DFT results

Crystal	Space group	Functional	Remark	Result
AgB2Ba2S6	#12	GGA-PBEsol	-	unit cell volume (Z = 2) 489.8 Å³; volume per atom 22.26 Å³
γ-AlTi	-	PET-OMAD-S (machine-learned potential)	-	volume of the conventional unit cell (2 atoms) 31.55 Å³; volume per atom 15.78 Å³
NbMoF6	Fm-3m	r²SCAN	-	volume of the conventional unit cell (32 atoms) 555.3 Å³
Pd3RhTi8	#123	r²SCAN	-	conventional cell volume (Z = 1) 189.0 Å³
ORe3W	#164	r²SCAN	-	unit-cell volume 140.5 Å³; number of atoms in the cell 10
AsK2LiO4	#4	r²SCAN	-	cell volume V 247.2 Å³; number of atoms in the cell 16
CsPb3Pt3	#166	r²SCAN	-	cell volume V (hexagonal axes, 21 atoms) 609.6 Å³
tetrataenite (FeNi)	-	EAM (force field)	-	volume of the unit cell (2 atoms) 22.67 Å³
Ag5AlZn4	#123	r²SCAN	-	unit cell volume 156.0 Å³; number of formula units Z 1; volume per atom 15.60 Å³
MgBe3Se4	P-43m	r²SCAN	-	volume of the unit cell 155.0 Å³; number of formula units Z 1
Au3SiSr2	#8	r²SCAN	-	cell volume V 283.8 Å³; number of formula units Z 2; volume per atom 23.65 Å³
InSc	#123	r²SCAN	-	cell volume V (Z = 1) 44.59 Å³; volume per atom 22.30 Å³
Mg2O8P2Sr	#147	r²SCAN	-	unit-cell volume (Z = 1) 185.6 Å³
C4H6	C2/m	r2SCAN+D3(BJ)	doubtful	conventional cell volume (20 atoms) 173.6 Å³
Ge4IrLa2Pt3	#115	r²SCAN	-	unit cell volume 191.9 Å³; number of atoms in the cell 10; volume per atom 19.19 Å³
I6LuSb	#5	r2SCAN+D3(BJ)	-	cell volume 670.5 Å³; number of formula units Z 2
Br4Cl2Rb2Ti	#12	PET-MAD-S 1.6+D3(BJ) (machine-learned potential)	-	volume of the conventional unit cell (18 atoms) 534.2 Å³
MoMn3B4	Pmm2	r²SCAN	-	volume of the conventional unit cell (8 atoms) 71.92 Å³
BaScRhO6	P-31c	PET-OMat-S (machine-learned potential)	-	volume of the unit cell (Z = 2) 287.1 Å³
Nb3Cu2Pb2	I4/mmm	r²SCAN	-	unit cell volume 280.3 Å³; number of formula units Z 2
Ca10CdMg	#139	GGA-PBEsol	-	unit cell volume 878.2 Å³; number of formula units Z 2; volume per atom 36.59 Å³
ZrGeSiO6	P2	MACE-MPA-0 (machine-learned potential)	-	unit cell volume 168.0 Å³; number of atoms in the cell 9; volume per atom 18.67 Å³
InO3Sc	#33	r²SCAN	-	unit cell volume 236.3 Å³; number of formula units Z 4
ordered W0.5Mo0.5Si0.5Ge1.5	#8	MACE-MPA-0 (machine-learned potential)	-	cell volume 180.0 Å³; number of atoms in the cell 12